First-principles data

According to revTPSS, tetragonal B2NAs (P-4m2) has a unit-cell volume of 38.19 Å³ and a number of atoms in the cell of 4.

According to PBEsol, NbSi (P213) has a unit-cell volume (8 atoms) of 125.9 Å³.

At the r2SCAN+rVV10 level, fcc iron (Fm-3m) (remark: not the ground state; doubtful) shows a unit-cell volume of 48.01 Å³ and a number of atoms in the cell of 4.

According to MS-PBEl, tetragonal Fr2KAsH2F4 (I4/mmm) has a unit-cell volume (Z = 2) of 431.2 Å³.

At the rSCAN level, Au (R-3m) shows a unit-cell volume (hexagonal axes, 9 atoms) of 158.1 Å³.

According to r2SCAN, hexagonal LiLuGe (P-62m) has a unit-cell volume (9 atoms) of 171.4 Å³.

According to PBE+D3(BJ), WMoS4 (Pm) has a unit-cell volume of 103.6 Å³ and a number of atoms in the cell of 6.

According to r2SCAN, Pd2AgAu (R3m) has a unit-cell volume (hexagonal axes, Z = 3) of 193.2 Å³.